At the DFT-r2SCAN level, trigonal In2Ti8C3N3 (P-3m1) shows an energy above hull of 20 meV/atom, a cohesive energy of 6.21 eV/atom, a states at Fermi level of 0.35 per eV per atom, an unenhanced Sommerfeld coefficient of 13.0 mJ/(mol K²) and a density of 5.88 g/cm³.
According to r2SCAN+rVV10, monoclinic La3Te2S2 (C2/m) has an energy above hull of 97 meV/atom, a cohesive energy of 5.52 eV/atom, a states at Fermi level of 0.43 per eV per atom, an unenhanced Sommerfeld coefficient of 7.07 mJ/(mol K²), a density of 5.07 g/cm³ and a formation energy with spin-orbit coupling of -2.115 eV/atom.
At the DFT-r2SCAN level, orthorhombic GaSc5Sb3 (Pnma) shows an energy above hull of 0.0 meV/atom, a cohesive energy of 4.38 eV/atom, a states at Fermi level of 0.74 per eV per atom, an unenhanced Sommerfeld coefficient of 15.75 mJ/(mol K²), a density of 5.31 g/cm³ and a formation energy with spin-orbit coupling of -0.978 eV/atom.
At the DFT-r2SCAN level, trigonal Sn2Ni2HfSc (P3m1) shows an energy above hull of 72 meV/atom, a cohesive energy of 4.96 eV/atom, a states at Fermi level of 0.65 per eV per atom, an unenhanced Sommerfeld coefficient of 9.18 mJ/(mol K²), a density of 8.81 g/cm³ and a formation energy with spin-orbit coupling of -0.592 eV/atom.
According to DFT-r2SCAN, tetragonal CoMnScP2 (I-4m2) has an energy above hull of 159 meV/atom, a cohesive energy of 4.65 eV/atom, a states at Fermi level of 0.47 per eV per atom, an unenhanced Sommerfeld coefficient of 5.50 mJ/(mol K²) and a density of 5.73 g/cm³.
At the DFT-r2SCAN level, Ti3NiIr2ZnAl2 (Amm2) shows an energy above hull of 26 meV/atom, a cohesive energy of 5.39 eV/atom, a states at Fermi level of 0.50 per eV per atom, an unenhanced Sommerfeld coefficient of 10.71 mJ/(mol K²), a density of 8.94 g/cm³ and a formation energy with spin-orbit coupling of -0.766 eV/atom.
At the DFT-r2SCAN level, SrMgAl (Imm2) shows an energy above hull of 50 meV/atom, a cohesive energy of 2.52 eV/atom, a states at Fermi level of 0.46 per eV per atom, an unenhanced Sommerfeld coefficient of 3.24 mJ/(mol K²) and a density of 2.68 g/cm³.
At the DFT-r2SCAN level, Y2AgIn (Fm-3m) shows an energy above hull of 0.0 meV/atom, a cohesive energy of 3.87 eV/atom, a states at Fermi level of 0.60 per eV per atom, an unenhanced Sommerfeld coefficient of 5.64 mJ/(mol K²) and a density of 6.54 g/cm³.